## GdRh2Si2 (I4/mmm), 155Gd Mössbauer parameters
DFT (r2SCAN) results
isomer shift against a source in SmPd3 (Gd): 0.51 mm/s
quadrupole coupling (Gd): -2.87 mm/s
field gradient Vzz (Gd): -6.53 ×10²¹ V/m²
field gradient's asymmetry (Gd): 0.00

## GdPd2Si (Pnma), 155Gd Mössbauer parameters
DFT (r2SCAN) results
isomer shift against a source in SmPd3 (Gd): 0.34 mm/s
quadrupole coupling (Gd): 4.02 mm/s
field gradient Vzz (Gd): 9.12 ×10²¹ V/m²
field gradient's asymmetry (Gd): 0.56